DFT results

formula  space group  system  measured  functional  remark  result
Fe₃Al₂Si₃  #2  -  -  DFT (PBE)  -  density 5.17 g/cm³; energy above competing phases -39 meV/atom; cohesive energy 4.89 eV/atom
ThAgSbO  #129  -  -  r2SCAN meta-GGA  -  density 9.65 g/cm³; energy above competing phases 24 meV/atom; cohesive energy 5.45 eV/atom; states at Fermi level 0.01 per eV per atom
BaMnSi₂O₆  #4  -  -  r2SCAN+U  -  volume 15.8 Å³ per atom
CrVO₅  #129  -  -  r2SCAN+U  -  theoretical least direct gap 1.71 eV
BaCrReO6  P312  -  -  r2SCAN+U  -  largest atomic moment 2.37 μB; magnetisation 0.00 T; lead of parallel spins over the best other order -4 meV per magnetic atom
HgTi₂N₂Cl₄  #15  -  -  HSE06 hybrid DFT  -  theoretical least direct gap 1.59 eV
K₂HgGeS₄  #121  -  -  HSEsol  -  energy of formation -0.84 eV per atom
CsRbV₂F₆  #187  -  -  r2SCAN meta-GGA  -  energy of formation -3.03 eV per atom
molybdenum sesquisulfide (Mo₂S₃)  #11  -  -  r2SCAN+D4  the magnetic order is undecided  largest atomic moment 0.10 μB; magnetisation 0.02 T; size of the spin polarisation at Fermi level 31 %; lead of parallel spins over the best other order 4 meV per magnetic atom
Cu₂As  #129  -  -  DFT (PBE)  -  density of states within about 0.2 eV of the Fermi level 0.359 states/eV per atom
ScGaO₃  #148  -  -  vdW-DF-cx  -  density 5.06 g/cm³; energy above competing phases 45 meV/atom
Sc3Ni2PdAl3  P-62m  -  -  r2SCAN meta-GGA  -  density 4.94 g/cm³; energy above competing phases 32 meV/atom; cohesive energy 4.72 eV/atom; states at Fermi level 0.73 per eV per atom
Rb2S2  Immm  -  Rb2S2 (phase not stated): density 2.79 g/cm³  r2SCAN+rVV10  -  density 2.68 g/cm³; energy above competing phases 15 meV/atom; cohesive energy 3.04 eV/atom
Be(CN)₂  #215  -  -  a learned potential, quasi-harmonic to first order, on a structure that the potential relaxed and DFT didn't  -  mean linear thermal expansion at 300 K by a learned potential -8.7 10⁻⁶/K; mean linear thermal expansion from 300 to 1000 K by a learned potential -7.1 10⁻⁶/K; mean Grüneisen parameter at 300 K by a learned potential -0.93; thermal pressure coefficient at 300 K by a learned potential -1.60 MPa/K; thermal expansion along a at 300 K by a learned potential -8.7 10⁻⁶/K; thermal expansion along b at 300 K by a learned potential -8.7 10⁻⁶/K
In₂GaN₃  #156  -  -  DFT (PBE)  -  lattice constant a 3.461 Å; lattice constant c 16.94 Å
thulium(III) sulfide (Tm₂S₃)  #11  -  density 6.27 g/cm³ (Ho2S3 type)  r2SCAN meta-GGA  -  density 6.53 g/cm³; energy above competing phases 21 meV/atom
VCoB₂  #38  -  -  r2SCAN meta-GGA  -  volume 8.5 Å³ per atom
K₂Na₂BeP₂  #166  -  -  HSEsol  -  volume 27.4 Å³ per atom
isolated zirconium in 2-nm-thick HfO₂ atop 1.4-nm-thick SiO₂  -  -  -  VASP (HSE06 single points, Freysoldt)  -  binding energy 0.000 eV; log10 of the threshold drift in mV -0.742; log10 of the gate leakage in A/cm² -3.35; log10 of the telegraph noise in µV 1.97
3R-MoSe2  R3m  -1% biaxial strain in the (0001) plane  unstrained MoSe2 (2H, P63/mmc): smallest direct gap 1.69 eV (single crystal, 77 K, A exciton series limit, E perpendicular to c, exciton absorption series)  GLLB-SC  -  theoretical smallest direct gap 1.984 eV
merenskyite (palladium ditelluride)  -  external pressure of 2 GPa  -  WC+SOC  -  density of states within about 0.2 eV of the Fermi level 0.490 states/eV per atom; mean Fermi velocity 6.611 10⁵ m/s
LiReIr4Zn2  P-6m2  -  -  DFT (PBEsol)  -  phonon-limited resistivity at 300 K along the best direction 11.31 μΩ cm; ratio of the highest to the lowest resistivity by direction 6.62; phonon-limited resistivity at 77 K by Ziman's formula 2.59 μΩ cm; rise of the phonon-limited resistivity with temperature at 300 K 0.36 % per K; Drude lifetime of the electrons at 300 K 9.4 fs; plasma energy in PBEsol 5.74 eV
Rb₂InAlH₄  #51  -  -  r2SCAN meta-GGA  -  density 2.92 g/cm³; energy above competing phases 57 meV/atom; cohesive energy 2.35 eV/atom
pyrite-type PtBi2  Pa-3  (001) surface, 6.7 Å film  -  DFT (PBEsol)  -  mean distance to the nearest neighbour 2.684 Å; distance between the film's outermost nuclei 4.791 Å; shortest distance between two atoms 2.682 Å